When RbCuCl3 [C2/c] is calculated with r2SCAN+U, the unit cell volume is 1036 Å³, the number of atoms in the cell is 40 and the volume per atom is 25.91 Å³.

When Ge2BiNbO6 [R3] is calculated with r2SCAN+rVV10, the unit cell volume (hexagonal axes) is 473.7 Å³ and the number of formula units Z is 3.

We ran r2SCAN on LiCu2P [Cmcm] and found that its volume of the conventional unit cell is 224.5 Å³ and its number of atoms in the cell is 16.

When ScGaN2 [R-3m] is calculated with TM, the cell volume (hexagonal axes, 12 atoms) is 125.4 Å³.